Simulation summary

MACE-MPA-0+D3(BJ) (machine-learned potential) gives orthorhombic PdSr2O4 (Pbam) a cell volume (Z = 2) of 197.6 Å³.
r2SCAN+U predicts that trigonal MgAs2O6 (P-31m) has a unit cell volume (Z = 1) of 89.64 Å³.
SevenNet-l3i5+D3(BJ) (machine-learned potential) gives Li2MgNb2O7 (I4/mmm) a cell volume V (Z = 2) of 279.6 Å³.
SevenNet-l3i5 (machine-learned potential) predicts that trigonal YAlO3 (P3m1) has a unit cell volume (Z = 1) of 63.05 Å³.